Q: What does DFT (r2SCAN) give for ordered Mg0.5Zn0.5S (I4_1/amd) (constrained to the MgCdS2 lattice)?
A: The Zn-site bond length averaged over the 6 nearest neighbours is 2.650 angstrom.

Task: estimate the DFT (r2SCAN) result for PbSn2ZnS4 (P2/m).
Answer: Zn-site bond length averaged over the 6 nearest neighbours 2.707 angstrom